monoclinic LaMg11Pt [C2/m]
functional: r2SCAN
C46: -1.1 GPa

tetragonal La2Pt4GeAs3 [P-4m2]
functional: r2SCAN
unscreened intraband plasma energy: 3.93 eV
unscreened plasma energy (minimum over polarisation directions): 2.94 eV
ħω of the lowest plasmon: 13.62 eV
solar absorptance of an opaque sample: 48 %
luminous transmittance of a 10 nm thick film: 28 %
bandwidth of hyperbolic dispersion: 0.00 eV

rhombohedral LaCoNi2 [R-3m]
functional: r2SCAN
mean La Bader volume: 22.8 Å^3
mean Co Bader volume: 15.8 Å^3
mean Ni Bader volume: 15.9 Å^3

In11S16 [P-4m2], (111) surface
functional: r2SCAN
work function: 5.74 eV